Calculated properties

Zn4Hg4S4Te3Se [P3m1] by Stillinger-Weber (force field) -> unit cell volume 415.6 Å³, number of formula units Z 1
Sr3In [P4/mmm] by r2SCAN+rVV10 -> unit cell volume 176.6 Å³, number of atoms in the cell 4, volume per atom 44.16 Å³